First-principles data

crystal & symmetry & method & permittivity at 633 nm (ε1) & permittivity at 633 nm (ε2) \\
\hline
TiMoFe4 & F-43m & r2SCAN & 0.06 & 32 \\
K$_{3}$Hg$_{2}$ & Immm & r2SCAN & -5.6 & 2.0 \\
Sc$_{4}$GaAsTe$_{2}$ & P2/m & r2SCAN & 4.4 & 11 \\
Sc$_{2}$Ga$_{3}$Si$_{2}$ & C2/m & r2SCAN & 0.81 & 31 \\
Rh$_{7}$Al$_{3}$ & C2/m & r2SCAN & -7.6 & 29 \\
CoNi$_{4}$Zn$_{5}$ & P4/mmm & r2SCAN & -7.8 & 15 \\
In$_{3}$Ga$_{7}$Sn$_{2}$ & P2/m & r2SCAN & -35 & 24 \\
La$_{2}$IrAu$_{3}$Ge$_{4}$ & P4mm & r2SCAN & 0.97 & 14 \\